Calculated properties

1. Ge7Si in P63mc: r2SCANh unit cell volume 356.0 Å³, number of formula units Z 2
2. hafnium titanate in I-4m2, #119: DFT-PBEsol unit cell volume (12 atoms) 152.4 Å³
3. rocksalt germanium selenide: DFT (LDA) unit cell volume (Z = 4) 168.2 Å³
4. Mn2HgC in R-3m: PET-OMat-S (machine-learned potential) unit cell volume (hexagonal axes, 12 atoms) 153.1 Å³
5. Al2In3P5 in R3m, #160: DFT-PBE unit cell volume (hexagonal axes, 30 atoms) 723.7 Å³, volume per atom 24.12 Å³
6. NbZrV2Si4 in Pmm2: DFT-PBEsol unit cell volume (8 atoms) 118.7 Å³
7. Rh2BaSiS6 in P2_1/c, #14: DFT (r2SCAN) volume of the unit cell (40 atoms) 888.4 Å³
8. MgHg2ZnTe3S in Cm: DFT-PBEsol conventional cell volume 476.5 Å³, number of formula units Z 2
9. palmierite-type strontium orthovanadate: DFT (r2SCAN) unit-cell volume (hexagonal axes, 39 atoms) 551.3 Å³, volume per atom 14.13 Å³
10. CdAg2Mg in Fm-3m, #225: DFT (LDA) unit cell volume (16 atoms) 272.7 Å³
11. TaTi5O10 in Amm2, #38: DFT (r2SCAN) unit cell volume (32 atoms) 374.6 Å³, volume per atom 11.71 Å³
12. Zn3NaK2P3 in P-6m2, #187: DFT (r2SCAN) cell volume V (9 atoms) 206.8 Å³
13. C2H10Li2N2O8S2 in C2/c: r2SCAN+rVV10 unit-cell volume 876.7 Å³, number of atoms in the cell 104
14. LaAlN2 in I-42d: r2SCAN+rVV10 volume of the unit cell (Z = 4) 223.4 Å³
15. VFe2PdPt5 in Fmm2: DFT (r2SCAN) (remark: doubtful) unit cell volume 518.2 Å³, number of atoms in the cell 36
16. Zr5PdIn4 in P4/mmm: DFT (r2SCAN) cell volume V 211.9 Å³, number of atoms in the cell 10